tetragonal ordered BeSn0.5Si0.5As2 (I-4) by HSE06 with spin-orbit coupling where it matters, averaged at 300 K, over all directions -> average hole effective mass (HSE06) 0.32 m0